formula  space group  method  result
Ba2BiS3  #71  r²SCAN+rVV10  average Bader volume of Ba 27.2 Å³; average Bader volume of Bi 29.4 Å³; average Bader volume of S 32.0 Å³
V2Cr2C3  #12  DFT-r2SCAN  average Bader volume of V 8.6 Å³; average Bader volume of Cr 10.3 Å³; average Bader volume of C 10.3 Å³
MgAu2ZnAl  #156  DFT-r2SCAN  average Bader volume of Mg 5.9 Å³; average Bader volume of Au 29.8 Å³; average Bader volume of Zn 14.9 Å³; average Bader volume of Al 9.7 Å³
C10H7ClN4  #2  r²SCAN+rVV10  average Bader volume of C 9.4 Å³; average Bader volume of H 5.9 Å³; average Bader volume of N 13.5 Å³; average Bader volume of Cl 29.9 Å³
K4RuO5  #5  DFT-r2SCAN  average Bader volume of K 20.5 Å³; average Bader volume of Ru 11.2 Å³; average Bader volume of O 17.2 Å³
C12H30N8O6Pt  P-1  r²SCAN+rVV10  average Bader volume of Pt 22.4 Å³; average Bader volume of C 8.5 Å³; average Bader volume of O 17.5 Å³; average Bader volume of N 12.5 Å³; average Bader volume of H 4.3 Å³
C13H14N4O4  #2  r²SCAN+rVV10  average Bader volume of C 9.1 Å³; average Bader volume of H 5.5 Å³; average Bader volume of O 16.7 Å³; average Bader volume of N 13.0 Å³
Ba2CaGa2As4  C2/m  r²SCAN+rVV10  average Bader volume of Ba 28.3 Å³; average Bader volume of Ca 13.9 Å³; average Bader volume of Ga 16.7 Å³; average Bader volume of As 34.0 Å³
Mg8Ni  I4/mmm  DFT-r2SCAN  average Bader volume of Mg 13.9 Å³; average Bader volume of Ni 62.2 Å³
Y3Mg4  #139  DFT-r2SCAN  average Bader volume of Y 25.7 Å³; average Bader volume of Mg 27.5 Å³
Sc3CuAl  #63  DFT-r2SCAN  average Bader volume of Sc 14.6 Å³; average Bader volume of Cu 24.2 Å³; average Bader volume of Al 28.8 Å³
Na3Sr(BO3)2  #164  DFT-r2SCAN  average Bader volume of Na 9.4 Å³; average Bader volume of Sr 17.7 Å³; average Bader volume of B 1.7 Å³; average Bader volume of O 19.3 Å³